Calculated properties

We ran hybrid DFT (HSE06) on orthorhombic Na2NiO2 [Cmc21] (temperature: 300) and found that its c-axis lattice thermal conductivity at room temperature from the Boltzmann transport equation with HSE06 is 3.11 W/(m·K).
When orthorhombic CaPbZr2O6 [Pmc21] (temperature: 300) is calculated with hybrid DFT (HSE06), the c-axis lattice thermal conductivity at room temperature from the Boltzmann transport equation with HSE06 is 1.69 W/(m·K).